First-principles data

[r²SCAN] Y4NiMn3O12 (P-1): cell volume = 220.0 Å³, number of formula units Z = 1
[r²SCAN] TiO3 (titanium oxide) (No. 194): volume of the unit cell (8 atoms) = 111.1 Å³, volume per atom = 13.89 Å³
[LDA] Ge3SSe2 (No. 71): unit cell volume (12 atoms) = 242.2 Å³, volume per atom = 20.19 Å³
[r²SCAN] GdCoSi2 (gadolinium cobalt silicide) (No. 63): volume of the unit cell (16 atoms) = 261.4 Å³, volume per atom = 16.34 Å³
[GGA-PBEsol] GaAlP2 (gallium aluminum phosphide) (No. 160): volume of the conventional unit cell (hexagonal axes) = 243.2 Å³, number of formula units Z = 3
[AM05] fcc Ag: cell volume V = 66.58 Å³, number of atoms in the cell = 4
[GGA-PBEsol] Cr-Mn-Co-Al compound CrMnCo4Al2 (No. 166): conventional cell volume (hexagonal axes, Z = 3) = 268.1 Å³, volume per atom = 11.17 Å³
[r2SCAN+rVV10] Au6AlP3 (gold aluminum phosphide) (No. 2): volume of the unit cell (Z = 8) = 1438 Å³, volume per atom = 17.98 Å³
[r²SCAN] C7H5N3S2 (No. 1): conventional cell volume (17 atoms) = 259.2 Å³
[GGA-PBEsol] Mg-Sc-Zn compound MgScZn4 (No. 47): unit cell volume = 98.76 Å³, number of formula units Z = 1
[PET-OMat-S (machine-learned potential)] AuIn3As2Te2 (P-4m2): unit cell volume = 256.3 Å³, number of atoms in the cell = 8
[rVV10] TaWS4 (tantalum tungsten sulfide) (No. 187): volume of the conventional unit cell (Z = 1) = 115.0 Å³
[r²SCAN] Zr15RhSi16 (zirconium rhodium silicide) (No. 5): unit cell volume = 1116 Å³, number of atoms in the cell = 64
[r²SCAN] Y3RuB7 (Cmcm): cell volume (44 atoms) = 516.6 Å³, volume per atom = 11.74 Å³
[rev-vdW-DF2] Y-Cu compound YCu (No. 221): unit-cell volume (2 atoms) = 41.20 Å³
[PET-OMat-S (machine-learned potential)] Cu2FeAlO4 (P-3m1): unit-cell volume (8 atoms) = 83.60 Å³, volume per atom = 10.45 Å³